Simulation summary

| crystal | symmetry | theory | remark | magnetic moment [μB per formula unit] |
|---|---|---|---|---|
| CoPdPt2N | P4/mmm | WC | another spin order may be lower | 2.01 |
| Pt4Si | P4/nmm | r²SCAN+rVV10 | - | 0.00 |
| VInO3 | #194 | r²SCAN | another spin order may be lower | 2.0 |
| FeRuIr6 | Cmmm | HISS | not the ground state | 5.13 |
| CaScMoO4 | #91 | r²SCAN+U | - | 0.00 |
| NdAsSe | #11 | r²SCAN+rVV10 | 4f moments left out | 0.00 |
| VRhP | #189 | r²SCAN | - | 0.00 |
| La2CoO4 | #139 | GGA-PBEsol | other calculations of this phase find no net moment | 1.56 |